Calculated properties

Calculations on V3AsTe3(21-31) (P6_3/m) (terminated by V over Te, from the bulk band edges) with r²SCAN yield a surface IP of 4.96 eV.

With r²SCAN, we obtain for Ba2Ca2InGa3Al4 (I4mm) a lowest optical phonon frequency at Γ (imaginary shown as negative) of 61.43 1/cm.

With r²SCAN, we obtain for the SiGe(110)–MgAu interface an interfacial energy of 0.83 J m⁻².

With r2SCAN with spin–orbit coupling, we obtain for conduction electrons in wurtz-stannite AgCd2GaSe4 a maximum power factor divided by relaxation time at 300 K of 1.2 ×10¹⁰ W/(m K² s), a maximum power factor divided by relaxation time at 600 K of 3.4 ×10¹⁰ W/(m K² s) and a maximum power factor divided by relaxation time at 900 K of 6.2 ×10¹⁰ W/(m K² s).

With r2SCAN+D3(BJ), we obtain for C48H20Cl4 (P-1) (under an applied pressure of 4 GPa) (remark: without LO-TO splitting) a highest phonon wavenumber at q = 0 (without LO–TO splitting) of 3327 1/cm.

With r2SCAN+rVV10, we obtain for a film of hexagonal MoP(10-11) on tetragonal BaTiO3(100) (remark: this method failed a lab check: work of separation) a W_sep of 1.86 J m⁻².

Calculations on a film of cubic Pt(100) on orthorhombic InGaN2(110) [wurtzite (10-10)], lattice match 4 with r2SCAN+rVV10 (remark: this method failed a lab check: work of separation) yield a W_sep of 2.88 J m⁻².

With PET-OMat-S (machine-learned potential), we obtain for IrNiCu (I4mm) (under an applied pressure of 10 GPa) a lowest optical phonon frequency at Γ (imaginary shown as negative) of 149.0 1/cm.

With r²SCAN, we obtain for ZrTi2Mn3 (R3m) a cell volume per atom of 16.3 Å³/atom.

With DD-RSH-CAM, we obtain for Cl_O in SrNb2O4 (Pbcm) (crystallographic site 4d, (x, y, z) = (0.49, 0.65, 0.25)) (remark: further charges may be stable) a (0/+) defect level above the top of the valence band of 0.90 eV, a donor ionization energy (0/+) of 1.15 eV, an acceptor ionization energy (-/0) of 1.06 eV and a (-/0) defect level below the bottom of the conduction band of 0.99 eV.

Calculations on Ba5Co5O13Cl (C2/m) with r2SCAN+U yield a pressure coefficient of the band gap dE_g/dP of -18.3 meV/GPa, a computed V(dE_g/dV) of 2.00 eV, a computed direct band gap deformation potential ∂Eg,dir/∂ln V of 1.85 eV, a fractional change in magnetic moment per fractional change in volume of 1.11 and a modulus of hydrostatic compression of 109 GPa.

Calculations on Bi2MnRuO8 (Cmmm) (at a temperature of 600 K) with r2SCAN+U yield a median phonon MFP for thermal transport of 12 nm, a κ-weighted median phonon speed of 3.0 km/s and a median relaxation time τ of the heat carriers of 3.9 ps.

Calculations on La6RuPd2 (P2_1/c) with r²SCAN yield a cell volume per atom of 31.3 Å³/atom.

Calculations on MnAmO3 (Pnma) with r2SCAN+U yield a manganese electric field gradient (Vzz) of -0.75 ×10²¹ V/m², a (Vxx − Vyy)/Vzz at the Mn site of 0.63, an absolute value of the nuclear quadrupole coupling constant of manganese of 5.95 MHz and a position of the highest-frequency peak in the manganese NQR spectrum of 1.67 MHz.

Calculations on C4H5NO4Se (P-1) with MACE-MPA-0+D3(BJ) (machine-learned potential) yield a ΔHf of -0.46 eV per atom.

Calculations on a sheet of TiMoSe4 (Cm) (4 layers) with r2SCAN+D3(BJ) yield an energy of cleavage of 0.49 J m⁻².